At the DFT (r2SCAN) level, Cr12P7 [P-6] shows an avg. Bader charge (Cr) of 0.79 e and an avg. Bader charge (P) of -1.35 e.

At the DFT (r2SCAN) level, Ta2VMo6 [C2/m] shows an avg. Bader charge (Ta) of 0.43 e, an avg. Bader charge (V) of 0.69 e and an avg. Bader charge (Mo) of -0.26 e.

According to r2SCAN+rVV10, CsYBe2Cl8 [R-3] has an avg. Bader charge (Cs) of 0.89 e, an avg. Bader charge (Y) of 2.21 e, an avg. Bader charge (Be) of 1.73 e and an avg. Bader charge (Cl) of -0.82 e.

According to DFT (r2SCAN), Pb3Y2Sn3S12 [Pmc21] has an avg. Bader charge (Pb) of 1.15 e, an avg. Bader charge (Y) of 2.04 e, an avg. Bader charge (Sn) of 1.68 e and an avg. Bader charge (S) of -1.05 e.

According to DFT (r2SCAN), Zr6IrIn2 [P-62m] has an avg. Bader charge (Zr) of 1.00 e, an avg. Bader charge (Ir) of -2.75 e and an avg. Bader charge (In) of -1.63 e.

At the r2SCAN+rVV10 level, C14H14CdN4S2 [P21/c] shows an avg. Bader charge (Cd) of 1.25 e, an avg. Bader charge (C) of 0.10 e, an avg. Bader charge (N) of -1.30 e, an avg. Bader charge (H) of 0.16 e and an avg. Bader charge (S) of 0.13 e.

According to DFT (r2SCAN), SrAu9In2 [R-3m] has an avg. Bader charge (Sr) of 1.51 e, an avg. Bader charge (Au) of -0.30 e and an avg. Bader charge (In) of 0.59 e.

At the DFT (r2SCAN) level, La3Al2Ge4 [C2/m] shows an avg. Bader charge (La) of 1.34 e, an avg. Bader charge (Al) of 1.22 e and an avg. Bader charge (Ge) of -1.61 e.

According to DFT (r2SCAN), CaYAg6 [Pm-3] has an avg. Bader charge (Ca) of 1.36 e, an avg. Bader charge (Y) of 1.68 e and an avg. Bader charge (Ag) of -0.51 e.

At the DFT (r2SCAN) level, Ni4ZnN [C2/c] shows an avg. Bader charge (Ni) of 0.22 e, an avg. Bader charge (Zn) of 0.28 e and an avg. Bader charge (N) of -1.16 e.

At the r2SCAN+U level, quadruple perovskite CaCu3Mn4O12 [Im-3] shows an avg. Bader charge (Ca) of 1.60 e, an avg. Bader charge (Cu) of 1.23 e, an avg. Bader charge (Mn) of 2.02 e and an avg. Bader charge (O) of -1.11 e.

At the DFT (r2SCAN) level, V4Mn5Si [P4/mmm] shows an avg. Bader charge (V) of 0.61 e, an avg. Bader charge (Mn) of -0.39 e and an avg. Bader charge (Si) of -0.48 e.